## tetragonal As4 Cd1 Si2 Zn1 (I-4)
r2SCAN meta-GGA results
convex hull distance ΔE_hull: 12 meV per atom
E_coh: 3.15 eV per atom
theoretical density: 4.88 g/cm3

## monoclinic F5 In1 Li1 Na1 (C2/c)
r2SCAN meta-GGA results
convex hull distance ΔE_hull: 24 meV per atom
E_coh: 4.13 eV per atom
theoretical density: 3.66 g/cm3

## triclinic C18H16BrNO2 (P-1)
r2SCAN+rVV10 results
convex hull distance ΔE_hull: 184 meV per atom
E_coh: 5.10 eV per atom
theoretical density: 1.62 g/cm3

## ZrI4 (C2/c)
r2SCAN+rVV10 results
convex hull distance ΔE_hull: 0.0 meV per atom
E_coh: 3.42 eV per atom
theoretical density: 4.88 g/cm3
heat of formation with spin-orbit effects included: -1.045 eV per atom
experiment: ZrI4 (cubic, Pa-3): density 4.85 g/cm³; ZrI4 (phase not stated): cohesive energy 3.13 eV per atom (heats of formation), formation enthalpy -484.93 kJ/mol (298 K)

## BiAuIn4Se8 (R3m)
r2SCAN+rVV10 results
convex hull distance ΔE_hull: 46 meV per atom
E_coh: 3.27 eV per atom
theoretical density: 6.59 g/cm3
heat of formation with spin-orbit effects included: -0.496 eV per atom

## C9H6OS (Pc)
r2SCAN+rVV10 results
convex hull distance ΔE_hull: 196 meV per atom
E_coh: 5.32 eV per atom
theoretical density: 1.54 g/cm3

## LiAlCl4 (P21/c)
r2SCAN meta-GGA results
convex hull distance ΔE_hull: 0.0 meV per atom
E_coh: 3.63 eV per atom
theoretical density: 1.97 g/cm3

## RbKRuF6 (P312)
r2SCAN meta-GGA results
convex hull distance ΔE_hull: 55 meV per atom
E_coh: 4.01 eV per atom
theoretical density: 3.11 g/cm3